DFT results

[r2SCAN + spin-orbit coupling] trigonal bismuth(III) chloride (BiCl3) (P-31m): spin-splitting energy ΔE (VB) = 0.00 meV, linear spin-splitting coefficient for holes = 0.00 eV Å, spin splitting of the conduction band = 0.00 meV, conduction-band spin-splitting coefficient α = 0.00 eV Å
[r2SCAN + spin-orbit coupling] orthorhombic Cd1 Cl3 Cs2 F1 (Immm): spin-splitting energy ΔE (VB) = 0.00 meV, linear spin-splitting coefficient for holes = 0.00 eV Å, spin splitting of the conduction band = 0.00 meV, conduction-band spin-splitting coefficient α = 0.00 eV Å